| Formula | Space group | Case | Functional | Result |
|---|---|---|---|---|
| Cu2ZnSiTe2Se2 | No. 42 | at 300 K | r²SCAN | size of cubic forces relative to harmonic forces in per cent for classical thermal motion 21; percentage share of four-phonon interactions in the scattering of heat-conducting phonons 12; coherence contribution to lattice thermal conductivity in percent 2 |
| CsCr(CO3)2 | No. 148 | at 600 K | r2SCAN+U | size of cubic forces relative to harmonic forces in per cent for classical thermal motion 19; percentage share of four-phonon interactions in the scattering of heat-conducting phonons 24; coherence contribution to lattice thermal conductivity in percent 18 |
| A15 Nb3Pt | Pm-3n | at 300 K | r²SCAN | size of cubic forces relative to harmonic forces in per cent for classical thermal motion 12; percentage share of four-phonon interactions in the scattering of heat-conducting phonons 5; coherence contribution to lattice thermal conductivity in percent 3 |
| MnSn2(BO3)2 | No. 12 | at 600 K | r2SCAN+U+rVV10 | size of cubic forces relative to harmonic forces in per cent for classical thermal motion 21; percentage share of four-phonon interactions in the scattering of heat-conducting phonons 15; coherence contribution to lattice thermal conductivity in percent 19 |
| AgCuCrF6 | No. 15 | at 300 K | r2SCAN+U | size of cubic forces relative to harmonic forces in per cent for classical thermal motion 21; percentage share of four-phonon interactions in the scattering of heat-conducting phonons 17; coherence contribution to lattice thermal conductivity in percent 29 |
| Mg2NiO3 | C2/m | at 600 K | r2SCAN+U | size of cubic forces relative to harmonic forces in per cent for classical thermal motion 20; percentage share of four-phonon interactions in the scattering of heat-conducting phonons 12 |
| SrYAgTe3 | No. 62 | at 300 K | r2SCAN+rVV10 | size of cubic forces relative to harmonic forces in per cent for classical thermal motion 22; percentage share of four-phonon interactions in the scattering of heat-conducting phonons 10; coherence contribution to lattice thermal conductivity in percent 15 |
| SrRuO3 | No. 12 | at 300 K | r²SCAN | size of cubic forces relative to harmonic forces in per cent for classical thermal motion 14; percentage share of four-phonon interactions in the scattering of heat-conducting phonons 5; coherence contribution to lattice thermal conductivity in percent 2 |